Calculated properties

Q: What does r²SCAN give for CmMnSbO (P4/nmm)?
A: The energy above hull is 0.0 meV/atom, the cohesive energy is 4.95 eV/atom, the density is 8.98 g/cm³, the net moment is 0.00 μB per formula unit and the formation energy with spin-orbit coupling is -1.830 eV/atom.